Ba3InSe4Br (I4/mcm, #140), V_Ba defect, site multiplicity 8, Wyckoff letter h, frac. coords 0.15 0.65 0
functional: r2SCAN+rVV10 with HSE06 band edges
remark: further charges may be stable
(2+/0) transition level above the valence band: 0.64 eV
(2+/0) transition level below the conduction band: 2.51 eV
(0/−) acceptor level above the valence band: 0.72 eV
(0/−) acceptor level below the conduction band: 2.43 eV
(−/2−) double acceptor level above the valence band: 0.90 eV
(−/2−) double acceptor level below the conduction band: 2.25 eV

(01-18)-oriented MgHf2Rh4Zn surface (R-3m, #166), top layer MgHf2Rh4Zn, then MgHf2Rh4Zn
functional: DFT (r2SCAN)
displacement of surface hafnium atoms away from the middle of the slab: -0.08 Å
displacement of surface rhodium atoms away from the middle of the slab: -0.11 Å
displacement of surface zinc atoms away from the middle of the slab: 0.11 Å
displacement of surface magnesium atoms away from the middle of the slab: 0.34 Å

NiPdS4 (C2/c, #15), T = 600 K
functional: r2SCAN+rVV10
lattice component of thermal conductivity (κ_l): 2.9 W/m·K
lattice contribution to thermal conductivity in the isotopically pure limit: 2.9 W/m·K
polycrystalline lattice thermal conductivity (100 nm grain size): 2.3 W/m·K
phonon thermal diffusivity D_ph: 1.3 mm²/s
isochoric heat capacity per unit volume: 2.18 MJ/(m³ K)
anharmonic phonon line width in % of frequency (heat-capacity-weighted average): 4.7

interface of CaZrO3 with SrHfO3, (001) orientation, at the in-plane lattice constant of CaZrO3
functional: a dielectric-dependent hybrid+SOC
remark: this method failed a lab check: barrier for electrons
conduction band offset ΔE_c (positive if lower in CaZrO3): 0.126 eV

La2NHTe (I-4m2, #119)
functional: DFT (r2SCAN)
one-dimensional rms displacement of La atoms at 298 K: 0.080 Å
one-dimensional rms displacement of N atoms at 298 K: 0.089 Å
one-dimensional rms displacement of H atoms at 298 K: 0.148 Å
one-dimensional rms displacement of Te atoms at 298 K: 0.097 Å

CsAgSb2Cl8 (P-1, #2)
functional: r2SCAN+rVV10
Sb-site V_zz: -21.8 ×10²¹ V/m²
EFG asymmetry parameter η at the Sb site: 0.41
magnitude of the Sb quadrupole coupling constant: 287 MHz
frequency of the uppermost Sb NQR line: 83.4 MHz

PrMg2 (100)/KF (100) interface
functional: r2SCAN+rVV10 with HSE06 band edges
remark: this method failed a lab check: a barrier's change between two metals on one substrate; 4f levels left out
n-SBH: 1.26 eV
p-SBH: 7.14 eV

NaAl2S3I (Cm, #8)
functional: PET-OMat-S (machine-learned potential)
formation enthalpy: -1.10 eV atom⁻¹